Calculated properties

Formula; Symmetry; System; Functional; Remark; Result
tetragonal NaTe₃; P4/nmm, #129; -; r2SCAN+rVV10, for the best-conducting or the mean polarisation; -; ħω_p of the lowest plasmon (most conductive polarisation or polarisation average) 4.19 eV
orthorhombic Y₂PtAg; Pmc2₁, #26; -; r2SCAN, for the best-conducting or the mean polarisation; -; ħω_p of the lowest plasmon (most conductive polarisation or polarisation average) 12.03 eV
orthorhombic LiCaHg; Pnma, #62; -; r2SCAN, for the best-conducting or the mean polarisation; -; ħω_p of the lowest plasmon (most conductive polarisation or polarisation average) 4.01 eV
BaAg2Bi2; P21/m; -; r2SCAN+rVV10, for the best-conducting or the mean polarisation; above a zero of ε1 at 1.65 eV that is too damped to count; ħω_p of the lowest plasmon (most conductive polarisation or polarisation average) 10.66 eV
hexagonal Hg₂Ta₃S₆; P-6m2, #187; -; r2SCAN, for the best-conducting or the mean polarisation; -; ħω_p of the lowest plasmon (most conductive polarisation or polarisation average) 1.20 eV
hexagonal LuZnSi; P-6m2, #187; wavelength: 633, thickness: 10; PBEsol, for the best-conducting or the mean polarisation; -; "ħω_p of the lowest plasmon (most conductive polarisation or polarisation average) 15.22 eV; photon energy for an interband contribution of 1 to the imaginary permittivity (light polarized along the best-conducting direction or polarization-averaged) 0.69 eV"
orthorhombic LiMgGe; Pmmn, #59; wavelength: 250, thickness: 10; PBEsol, for the best-conducting or the mean polarisation; above a zero of ε1 at 1.93 eV that is too damped to count; ħω_p of the lowest plasmon (most conductive polarisation or polarisation average) 13.67 eV
cubic Li₂Sb; F-43m, #216; -; r2SCAN, for the best-conducting or the mean polarisation; -; ħω_p of the lowest plasmon (most conductive polarisation or polarisation average) 2.55 eV